DFT results

DFT-LDA gives HfTi2S6 (R-3) (remark: doubtful: it includes the strain energy of another functional's geometry) a formation energy of -1.5 eV/atom. r2SCAN meta-GGA predicts that CaLaPd8B2 (P6/mmm) has an electrons per atom (filled shells, La 5d) of 2.0, a band centre from the Fermi level (filled shells, La 5d) of -3.66 eV, an electrons per atom (filled shells, La 4f) of 0.2, a band centre from the Fermi level (filled shells, La 4f) of -2.95 eV, an electrons per atom (filled shells, Pd 4d) of 9.3 and a band centre from the Fermi level (filled shells, Pd 4d) of -3.23 eV. r²SCAN with spin–orbit coupling predicts that Bi2Sb2Te3Se3 (R3m) (remark: The undoped crystal's own electrons and holes change the coefficient by 10 μV/K or more up to 10¹⁹ per cm³ at 300 K, up to 10²⁰ at 600 K and up to 10²⁰ at 900 K, and the second set's often at heavier doping and lower temperature too. Those values hang on the gap, and on giving electrons and holes the same relaxation time. r2SCAN usually makes a gap too narrow. HSE06 gives these bands a gap of 0.06 eV) has a undoped carriers of each sign (300 K) of 1.2e+18 per cm³, a undoped carriers of each sign (600 K) of 1.3e+19 per cm³ and a undoped carriers of each sign (900 K) of 3.8e+19 per cm³. DFT (PBEsol) gives La2InGa3Al4 (Amm2) (+1.6% axial strain along [001] at fixed cross-section) a lowest optical phonon at the zone centre (negative if imaginary) of 68.83 cm⁻¹. r2SCAN meta-GGA gives Ca5Au2Ge (I4/mcm) a states at the Fermi level of 0.37 per eV per atom. HSE06 hybrid DFT predicts that Ba3MgO (Pm-3m) ((001)-plane biaxial strain: -1%) has a density of states within about 0.2 eV of the Fermi level of 0.762 states/eV per atom, an energy relative to the unstrained cell of 0.307 meV/atom and a mean in-plane stress, positive in tension of -0.119 GPa. HSE06+D3(BJ) gives Zr3S2Se4 (P-3m1) (on the lattice of Pt3S2Se4) (remark: doubtful: it relaxed to a cell whose proportions differ from the given one's by over 8%) a calculated band gap of 0.0 eV. HSE06+D3 predicts that Cs2In2(Te4O10)(TeO3)2 (P-1) has a calculated band gap of 4.4 eV.